{"compound": "MgHgZn2Se4", "space_group": "I-42m", "system": "(102) surface, ending in MgHgZn2Se4 over MgHgZn2Se4", "method": "r²SCAN+rVV10", "surface formation energy [J m⁻²]": 0.49}
{"compound": "FeTi2Ga2", "space_group": "P4/mbm, no. 127", "system": "under biaxial strain of -1.5% in the (001) plane", "method": "PBEsol", "remark": "doubtful", "strain energy [meV per atom]": 5.350}
{"compound": "NaC6O2Br4", "space_group": "P2_1/c, no. 14", "system": "at T = 300 K", "method": "r²SCAN+rVV10", "phonon frequency below which 50% of the heat is carried [1/cm]": 43, "phonon frequency below which 90% of the heat is carried [1/cm]": 117}
{"compound": "NiSi2O5", "space_group": "P2/c, no. 13", "method": "r²SCAN+U", "formation energy per atom [eV per atom]": -2.60}
{"compound": "W(110)/YPO4(100) interface", "method": "r²SCAN+rVV10", "remark": "this method failed a lab check: a work of adhesion's change between two substrates", "interfacial cleavage energy [J m⁻²]": 0.99, "work of adhesion (limited to the metal's work of cohesion) [J m⁻²]": 0.99, "Young contact angle θ_Y [°]": 138}
{"compound": "TlNdP2S7", "space_group": "P21/c", "system": "(100) surface, ending in Tl over 2 S, from the bulk band edges", "method": "HSE06", "remark": "4f levels left out", "surface EA [eV]": 3.07}
{"compound": "ordered Mg0.75Zn0.25O", "space_group": "P-6m2, no. 187", "system": "at a pressure of 1.5 GPa", "method": "PBEsol", "lowest zone-center optical phonon frequency (negative if imaginary) [1/cm]": 150.2, "average lattice thermal conductivity at 300 K [W/m·K]": 31.11, "lattice thermal conductivity perpendicular to the c axis at 300 K [W/m·K]": 27.58, "c-axis lattice thermal conductivity at 300 K [W/m·K]": 38.16, "mean phonon thermal conductivity κ_ph at 300 K, excluding phonon-isotope scattering [W/m·K]": 32.41}
{"compound": "TlPd2F8", "space_group": "C2/c, no. 15", "method": "r2SCAN", "V/N [Å^3/atom]": 15.5}
{"compound": "Zr5Al2C3", "space_group": "R-3m, no. 166", "method": "r2SCAN", "unscreened Drude ħω_p [eV]": 3.55, "smallest eigenvalue of the unscreened plasma frequency tensor [eV]": 1.54, "lowest-energy plasmon [eV]": 16.77, "solar absorptivity of the opaque material [%]": 50, "luminous transmittance T_lum for a 10 nm thin film [%]": 31, "spectral width of the hyperbolic regime [eV]": 0.00}
{"compound": "CdC4N2H4Cl2", "space_group": "C2/m, no. 12", "method": "r²SCAN+rVV10", "phonon free energy at 50 K [meV per atom]": 171, "phonon free energy at 100 K [meV per atom]": 169, "phonon free energy at 200 K [meV per atom]": 160, "phonon free energy at 298 K [meV per atom]": 145, "phonon free energy at 600 K [meV per atom]": 78, "phonon free energy at 1000 K [meV per atom]": -52}
{"compound": "Ag5Ge2Te7", "space_group": "C2, no. 5", "method": "r²SCAN+rVV10", "silver 4d density of states at the Fermi energy per eV per silver atom": 0.19, "germanium 4s density of states at the Fermi energy per eV per germanium atom": 0.012, "germanium 4p density of states at the Fermi energy per eV per germanium atom": 0.039, "tellurium 5s density of states at the Fermi energy per eV per tellurium atom": 0.004, "tellurium 5p density of states at the Fermi energy per eV per tellurium atom": 0.62}
{"compound": "Tl2V5O13", "space_group": "I4mm, no. 107", "method": "r²SCAN+U", "average QTAIM charge of Tl [e]": 0.89, "average QTAIM charge of V [e]": 2.26, "average QTAIM charge of O [e]": -1.01}
{"compound": "rhombohedral GeTe", "system": "substitutional Gd on the Ge site", "method": "HSE06", "remark": "4f levels left out", "(+/0) defect level above the top of the valence band [eV]": 0.73, "(+/0) defect level below the bottom of the conduction band [eV]": 0.00}
{"compound": "Ca2CoHfO6", "space_group": "P21/c", "method": "HSE06", "maximum absolute local magnetic moment on Co (atomic-sphere integration) [Bohr magnetons]": 0.99}
{"compound": "ordered Si0.5Ge2.5P4", "space_group": "Cc, no. 9", "method": "PBEsol", "V/N [Å^3/atom]": 21.2}
{"compound": "Sc3In2Al2N7", "space_group": "R-3m, no. 166", "system": "under biaxial strain of -2% in the (0001) plane", "method": "PET-OMat-S (machine-learned potential)", "lowest zone-center optical phonon frequency (negative if imaginary) [1/cm]": 74.64}
{"compound": "a-HfSiO4 with a Ba3Rh overlayer", "method": "r2SCAN", "remark": "a learned potential made the glass", "Φ_m of the separated electrode [eV]": 2.261}
{"compound": "ordered Mg0.4Cd0.2Zn0.4S", "space_group": "I-4m2, no. 119", "system": "at T = 300 K", "method": "r2SCAN", "a-axis κ_ph within one 100 nm crystallite [W/m·K]": 6.3, "lattice thermal conductivity κ_L of an individual 100 nm crystallite along the b axis [W/m·K]": 6.3, "lattice thermal conductivity along the c axis within a single 100 nm grain [W/m·K]": 1.6}
{"compound": "Ca3SiO", "space_group": "Imma, no. 74", "system": "missing Ca atom, Wyckoff site 8g, x = 0.25, y = 0.52, z = 0.25, growth conditions minimizing the defect's E_form", "method": "r²SCAN with HSE06 band edges", "defect formation energy of the 0 charge state for E_F at the valence band edge [eV]": 1.45, "defect formation energy of the -1 charge state for E_F at the valence band edge [eV]": 1.45, "defect formation energy of the -2 charge state for E_F at the valence band edge [eV]": 1.46}
{"compound": "MnCo2Pb", "space_group": "Fm-3m, no. 225", "system": "same cell size and shape as MnCo2Sn", "method": "r2SCAN", "average DOS within approximately ±0.2 eV of the Fermi level [states/eV per atom]": 0.455, "mean Fermi speed [10⁵ m/s]": 4.988, "spin polarisation near the Fermi level [%]": 5.85, "highest spin moment of any atom [Bohr magnetons]": 3.482}
{"compound": "Hf2SnC MAX phase", "space_group": "P63/mmc", "system": "(10-11) surface, ending in Sn over Hf and C", "method": "r2SCAN", "electron work function [eV]": 3.88}
{"compound": "Ge5C3", "space_group": "Cm, no. 8", "method": "optB88-vdW", "remark": "doubtful: it includes the strain energy of another functional's geometry", "formation energy per atom [eV per atom]": 0.64}
{"compound": "vertical WTeS/WSSe heterostructure of monolayers", "method": "r²SCAN+rVV10 with HSE06 band edges", "CBO (WTeS relative to WSSe) [eV]": -1.03}
{"compound": "Cs2Hg3F8", "space_group": "C2/m", "method": "r²SCAN shifted to the HSE06 gap", "n_∞": 1.56, "high-frequency dielectric constant": 2.42, "refractive index at 589 nm": 1.58, "long-wavelength Δn": 0.028, "Δn at 589 nm": 0.032, "Abbe value": 41}
{"compound": "ordered Ba0.5Sr0.25Ca0.25S", "space_group": "P2/m, no. 10", "system": "uniaxial [100] strain of +0.75%", "method": "r2SCAN", "lowest zone-center optical phonon frequency (negative if imaginary) [1/cm]": 69.61}
{"compound": "Na4Ga3Ge3O12Br sodalite", "method": "DD-r²SCANH with spin-orbit coupling", "theoretical VBM–CBM gap [eV]": 6.93}
{"compound": "PbSO4", "space_group": "Pnma, no. 62", "method": "r2SCAN", "electron effective mass along [010] [mₑ]": 0.86, "effective mass of electrons along the crystallographic c axis [mₑ]": 2.3, "electron effective mass along a [mₑ]": 8.1}
{"compound": "BaIn2ThBr8", "space_group": "Pmmm, no. 47", "method": "r²SCAN+rVV10", "average QTAIM charge of Ba [e]": 1.58, "average QTAIM charge of In [e]": 0.77, "average QTAIM charge of Th [e]": 2.47, "average QTAIM charge of Br [e]": -0.70}
{"compound": "La4BBrCl4", "space_group": "C2/m, no. 12", "method": "r²SCAN+rVV10", "density of states at the Fermi level [per eV per atom]": 0.46}
{"compound": "CoNi6Ga", "space_group": "P4/mmm, no. 123", "method": "r2SCAN", "average DOS within approximately ±0.2 eV of the Fermi level [states/eV per atom]": 0.711, "spin polarisation near the Fermi level [%]": -64.25, "highest spin moment of any atom [Bohr magnetons]": 2.086}
{"compound": "LiInTh2N4", "space_group": "Cmmm, no. 65", "method": "r2SCAN", "modulus of elasticity in shear [GPa]": 73, "modulus of elasticity in tension [GPa]": 189}
{"compound": "non-crystalline silicon calcium oxynitride (Si0.58Ca0.42O1.189N0.261)", "method": "r²SCAN+rVV10", "remark": "a learned potential made the glass", "harmonic c_V at 100 K [J g⁻¹ K⁻¹]": 0.275, "harmonic c_V at 150 K [J g⁻¹ K⁻¹]": 0.428, "harmonic c_V at 200 K [J g⁻¹ K⁻¹]": 0.549, "harmonic c_V at 250 K [J g⁻¹ K⁻¹]": 0.646, "harmonic c_V at 300 K [J g⁻¹ K⁻¹]": 0.723, "harmonic c_V at 400 K [J g⁻¹ K⁻¹]": 0.834}